PBEsol+SOC run on Ni2Se3 [R-3c], (0001) slab, 5.2 Å thin film finished: work function = 5.40 eV
r²SCAN run on CeGe2PdPt [P4/nmm], (101) slab finished: work function = 3.19 eV
BEEF-vdW run on CoNi2Ru3 [Cm], (010) slab, 7.8 Å thin film finished: work function = 4.73 eV
r²SCAN run on BaGaGeRh2 [I4mm], (001) slab, top layer a half-occupied layer of Ba, then Ga finished: work function = 1.53 eV
r²SCAN run on CuLu6Pt7 [R-3], (3-1-21) slab finished: work function = 3.76 eV
r2SCAN+rVV10 run on Ti2VW [Fm-3m], (331) slab finished: work function = 4.10 eV
r2SCAN+rVV10 run on Bi2La4Sn [I-42d], (110) slab, top layer La, then Bi finished: work function = 3.05 eV
r²SCAN run on N2Sn2Zr3 [R-3m], (0001) slab finished: work function = 5.07 eV
r²SCAN run on CaFeMnSi2 [I-4m2], (100) slab, 3.8 Å thin film finished: work function = 3.71 eV
r²SCAN run on GaIr2LaSi [P4/nmm], (001) slab, top layer a half-occupied layer of La, then Si finished: work function = 2.29 eV
vdW-DF2 run on Ni5V, (110) slab, film thickness ~9 Å, {311}-oriented with respect to the parent cubic axes, Pd in place of the outermost Ni finished: work function = 4.91 eV
r²SCAN run on Ni7PdSn8 [P-1], (1-10) slab, NM calculation finished: work function = 4.31 eV
r²SCAN run on AsNdPd [P6_3/mmc], (0001) slab finished: work function = 2.29 eV
r2SCAN+rVV10 run on AgMo3 [Cmmm], (010) slab, 4.3 Å thin film finished: work function = 4.50 eV
r²SCAN run on Al5AuRu4 [P4/mmm], (110) slab, 8.6 Å thin film finished: work function = 4.80 eV
r²SCAN run on Au2Ba8IrPt [P2/m], (010) slab, top layer Ba2Au, then Ba2Ir finished: work function = 2.42 eV
r²SCAN run on CuLa2RhZn4 [Amm2], (001) slab, top layer a half-occupied layer of La, then 2 Zn and Cu finished: work function = 3.13 eV
r²SCAN run on Fe2Ni3 [C2/m], (11-2) surface finished: work function = 4.96 eV
r²SCAN run on CuHf2Si4 [Cmcm], (001) slab, top layer CuHf2Si4, then CuHf2Si4 finished: work function = 4.41 eV
r²SCAN run on inverse perovskite Dy3InN, (211) slab finished: work function = 2.91 eV
r²SCAN run on Ag4Sn4Y3 [Immm], (100) slab, top layer Ag4Sn4Y3, then Ag4Sn4Y3 finished: work function = 4.19 eV
r²SCAN run on HoIr2Si2 [I4/mmm], (001) surface, ending in Ho over Si finished: work function = 2.78 eV
r²SCAN run on CoFe2 [I4/mmm], (116) slab finished: work function = 4.13 eV
r²SCAN run on WSi [P213], (110) surface finished: work function = 4.87 eV